{"formula": "Sr2Ag4ZnGa3", "sg": "P-4m2", "xc": "r2SCAN meta-GGA", "lightness (L*)": 89, "CIELAB red-green coordinate a*": -1, "CIELAB b*": 4, "C* (CIELAB color)": 4}
{"formula": "Ni4Sn2YZn", "sg": "No. 166", "xc": "r2SCAN meta-GGA", "lightness (L*)": 78, "CIELAB red-green coordinate a*": -1, "CIELAB b*": 15, "C* (CIELAB color)": 15}
{"formula": "LaO12W4", "sg": "No. 229", "xc": "r2SCAN+U", "lightness (L*)": 64, "CIELAB red-green coordinate a*": 49, "CIELAB b*": 74, "C* (CIELAB color)": 89}
{"formula": "AlFe5Mn2", "sg": "No. 139", "xc": "r2SCAN meta-GGA", "lightness (L*)": 84, "CIELAB red-green coordinate a*": -1, "CIELAB b*": 7, "C* (CIELAB color)": 7}